Computed values

* BaN4Si2Zn in I-4: PBEsol cell volume V (Z = 2) 201.5 Å³, volume per atom 12.59 Å³
* Cd2PbSeTe2 in Cm: MACE-MPA-0 (machine-learned potential) cell volume V 456.2 Å³, number of formula units Z 2, volume per atom 38.02 Å³
* HfWNb2O8 in Cmm2: PET-OMat-S (machine-learned potential) cell volume V 302.4 Å³, number of atoms in the cell 24
* ordered PdSe0.75S1.25 in R3: r2SCAN cell volume V (hexagonal axes, 36 atoms) 664.1 Å³
* potassium hydride in P63/mmc: r2SCAN cell volume V 89.56 Å³, number of atoms in the cell 4
* WC in Fm-3m: SCAN cell volume V (8 atoms) 82.30 Å³, volume per atom 10.29 Å³
* Mn5Rh in Cmmm: MACE-MPA-0 (machine-learned potential) cell volume V (12 atoms) 144.3 Å³
* O4TiV in I-4m2: r2SCAN cell volume V (12 atoms) 133.1 Å³
* BaHgO2 in P63/mmc: rVV10 cell volume V (Z = 2) 193.6 Å³
* Co5CuNi in R3m: PET-OMat-S (machine-learned potential) cell volume V (hexagonal axes, 21 atoms) 230.4 Å³, volume per atom 10.97 Å³
* V3Zr in Fm-3m: PBEsol cell volume V (Z = 4) 239.7 Å³, volume per atom 14.98 Å³
* CoCu5Sn6 in R-3: PBEsol cell volume V (hexagonal axes, 36 atoms) 644.1 Å³
* MgZnF4 in I41/amd: PBE cell volume V 255.5 Å³, number of atoms in the cell 24, volume per atom 10.65 Å³
* Ga3N2As in R32: rVV10 cell volume V (hexagonal axes) 762.3 Å³, number of atoms in the cell 36
* double perovskite AlH6LiNa2: SevenNet-l3i5 (machine-learned potential) cell volume V (Z = 4) 399.1 Å³
* C13H11N in Pc: r2SCAN+rVV10 cell volume V 467.0 Å³, number of atoms in the cell 50, volume per atom 9.340 Å³
* C2N4NbZr5 in P-6m2: PBEsol cell volume V 142.2 Å³, number of formula units Z 1
* O2Pb3 in Cmme: r2SCAN+rVV10 cell volume V 439.6 Å³, number of formula units Z 4, volume per atom 21.98 Å³
* BeLa3S7Sc in P63: HSE06 cell volume V 552.2 Å³, number of atoms in the cell 24
* AsMnSrZn in P4/nmm: PBEsol cell volume V 165.8 Å³, number of formula units Z 2
* MgSi8Zr11 in P4/m: PBE cell volume V (Z = 1) 372.5 Å³, volume per atom 18.62 Å³
* Al3As2N in I-4m2: PET-OMAD-S (machine-learned potential) cell volume V 213.0 Å³, number of formula units Z 2
* CSi3 in P3m1: PBEsol cell volume V 57.81 Å³, number of formula units Z 1
* AlGa3I4S4 in Cm: r2SCAN+D3(BJ) cell volume V 708.8 Å³, number of atoms in the cell 24, volume per atom 29.53 Å³
* tetradymite-type Sb2SeTe2: vdW-DF3-opt2 cell volume V (hexagonal axes, 15 atoms) 460.1 Å³
* GaNiRuZn in F-43m: r2SCAN cell volume V (Z = 4) 201.7 Å³, volume per atom 12.60 Å³
* AlGaIn2N4 in Cm: PBE cell volume V 215.8 Å³, number of atoms in the cell 16
* AgCuFr2O4 in Amm2: PBEsol cell volume V 378.3 Å³, number of atoms in the cell 16
* HfMnRhRu in F-43m: mBEEF cell volume V 243.0 Å³, number of formula units Z 4, volume per atom 15.18 Å³
* Ni2Cu3Al5 in P4/mmm: PET-OMat-S (machine-learned potential) cell volume V (10 atoms) 126.9 Å³, volume per atom 12.69 Å³
* O3TiY in R3c: r2SCAN cell volume V (hexagonal axes) 357.1 Å³, number of formula units Z 6
* B2PdTa2 in P4/mbm: PBE cell volume V 121.8 Å³, number of formula units Z 2, volume per atom 12.18 Å³